{"compound": "yttrium scandium platinum phosphide Y₂ScPt₇P₃", "space_group": "#119", "method": "r2SCAN", "3p-projected electron count per P site in the occupied bands": 3.7, "normalized first moment of the occupied P 3p projected density of states about E_F [eV]": -5.52}
{"compound": "Ir₂CoZn intermetallic", "space_group": "#12", "system": "120-degree spiral spin configuration", "method": "BLYP", "N(E) within ~0.4 eV of E_F [states/eV per atom]": 1.337, "max. atomic spin moment m_s [μ_B]": 1.384}
{"compound": "Ti₇Ni₆ intermetallic", "space_group": "#166", "system": "(0001) in-plane biaxial strain of +0.75%", "method": "HSE06", "remark": "doubtful: the cell's symmetry or starting geometry may have kept it from a lower structure", "mean atomic volume [A^3/atom]": 14}
{"compound": "Ca4GeSe5", "space_group": "I4", "system": "Li substituting for Ge, 1 in 4", "method": "r2SCAN", "lattice parameter along the a axis [angstrom]": 9.301, "unit-cell parameter c [angstrom]": 5.901, "average nearest-neighbor distance at the 6-coordinate dopant site [angstrom]": 2.991, "per-atom volume change ΔV/V_0 [%]": -0.945}
{"compound": "La₂Cu₅Zn intermetallic", "space_group": "#63", "method": "r2SCAN", "La 5d projected DOS at the Fermi level (states/eV per La atom)": 1.08, "La 4f projected DOS at the Fermi level (states/eV per La atom)": 0.11, "Cu 3d projected DOS at the Fermi level (states/eV per Cu atom)": 0.080, "Zn 3d projected DOS at the Fermi level (states/eV per Zn atom)": 0.010}
{"compound": "Bi2InS4", "space_group": "Pbam", "method": "r2SCAN", "DOS at the Fermi level [per eV per atom]": 0.42}
{"compound": "cerium praseodymium neodymium nitride Ce₃PrNd₂N₆", "space_group": "#12", "method": "r2SCAN", "Bader partial charge averaged over Ce sites [e]": 1.84, "Bader partial charge averaged over Pr sites [e]": 1.73, "Bader partial charge averaged over Nd sites [e]": 1.74, "Bader partial charge averaged over N sites [e]": -1.79}
{"compound": "Ba₂Ho(BO₃)₂Cl", "space_group": "#11", "system": "Si_B, Wyckoff position 2e (0.62, 0.25, 0.27), at the chemical potential limit most favorable to the defect", "method": "r²SCAN with HSE06 band edges", "midgap formation energy [eV]": 0.84}
{"compound": "magnesium manganese nitride MgMnN₂", "space_group": "#166", "method": "r2SCAN", "Mg-projected ⟨ω_ph⟩ [cm-1]": 338, "Mn-projected ⟨ω_ph⟩ [cm-1]": 285, "N-projected ⟨ω_ph⟩ [cm-1]": 542}
{"compound": "potassium silver selenide KAgSe₂", "space_group": "#15", "method": "r²SCAN+rVV10", "formation energy per atom [eV/atom]": -0.6}
{"compound": "TaWCo3Al3", "space_group": "Pmm2", "method": "v2-sregTM", "N(E) within ~0.2 eV of E_F [states/eV per atom]": 0.675, "electron spin polarization in an energy window around E_F [%]": -16.08, "max. atomic spin moment m_s [μ_B]": 1.407}
{"compound": "ZnAs₂Te", "space_group": "#160", "system": "(0001) in-plane biaxial strain of +1%", "method": "rev-vdW-DF2", "mean atomic volume [A^3/atom]": 26}
{"compound": "SrTl(110)/Sr₂ZnN₂(001)", "method": "r²SCAN+rVV10", "remark": "this method failed a lab check: work of separation", "work of interfacial separation [J/m²]": 0.851}
{"compound": "laurionite (lead hydroxide chloride)", "method": "r2SCAN", "c_V(298 K) [J/(g K)]": 0.301}
{"compound": "YAu₂Ga₃ intermetallic", "space_group": "#12", "method": "r2SCAN", "bare plasma frequency ω_pl [eV]": 4.39, "rms Fermi velocity ⟨v_F²⟩^(1/2) [×10⁵ m/s]": 6.39, "ρ·λ [×10⁻¹⁶ Ω m²]": 17.1, "ω_p,min [eV]": 3.24, "largest principal plasma frequency [eV]": 5.59, "best-axis ρλ [×10⁻¹⁶ Ω m²]": 11.0}
{"compound": "NiAuCu₂Zn₄ intermetallic", "space_group": "#166", "system": "V_Au×, calculated in a cell of 32 atoms", "method": "r2SCAN", "largest displacement of a host atom [angstrom]": 0.203}